trigonal Al2AsP (P3m1, No. 156) / SevenNet-0 (machine-learned potential) / conventional cell volume: 177.1 Å³ / number of formula units Z: 2